{"formula": "Na2NbO2(AsO4)", "sg": "C2/c", "xc": "DFT (r2SCAN)", "density [g/cm³]": 3.78, "energy above competing phases [meV/atom]": -10, "cohesive energy [eV/atom]": 5.06}
{"formula": "glassy Si0.86Ti0.08Al0.06OxNy (N/(N+O) = 0.12)", "xc": "a learned potential", "density [g/cm³]": 2.376, "number density [atoms/nm³]": 69.452, "mean coordination of the cations": 4.029}
{"formula": "glassy In0.72Si0.22Ge0.06O1.64", "xc": "r²SCAN+rVV10", "remark": "a learned potential made the glass", "density [g/cm³]": 5.73}
{"formula": "glassy La0.6Al0.33Sc0.07OxNy (N/(N+O) = 0.43)", "xc": "r²SCAN+rVV10", "remark": "a learned potential made the glass", "density [g/cm³]": 5.392, "Young's modulus [GPa]": 93.496, "mean coordination of the cations": 5.362, "mean bond length [Å]": 2.322, "formation energy [eV/atom]": -2.599}